First-principles data

ScGaNb₂O₈ (P1̄) by CHGNet 0.3.0+D3(BJ) (machine-learned potential) → unit cell volume 272.3 Å³, number of atoms in the cell 24, volume per atom 11.35 Å³
Mn₃O₂S (Cc) by PBE → unit cell volume 351.1 Å³, number of atoms in the cell 24, volume per atom 14.63 Å³
ZnNpO₄ (Cmmm) by r2SCAN+U → unit cell volume (12 atoms) 147.8 Å³
pyrite CoS₂ by PBEsol → unit cell volume (Z = 4) 157.2 Å³
Na₂Li₂AsBr (R3m) by LDA → unit cell volume (hexagonal axes, 18 atoms) 429.6 Å³
TiPtS₂Se₂ (Pm) by optB86b-vdW → unit cell volume 121.5 Å³, number of atoms in the cell 6
Hf₄Zr₄CN (C2/m) by PET-OMAD-S (machine-learned potential) → unit cell volume (20 atoms) 367.4 Å³, volume per atom 18.37 Å³
Cs₂AuCuSe₂ (C2/m) by SevenNet-0 (machine-learned potential) → unit cell volume (12 atoms) 462.4 Å³
BeLi₂Br₄ (I4̄2m) by TM → unit cell volume 348.7 Å³, number of atoms in the cell 14
MgZnSSe (P-4m2) by N12 → unit cell volume 177.7 Å³, number of atoms in the cell 8
SrSb₂ (P2₁/m) by rev-vdW-DF2 → unit cell volume (6 atoms) 188.7 Å³
MgSe (R3m) by PBEsol → unit cell volume (hexagonal axes, Z = 9) 470.6 Å³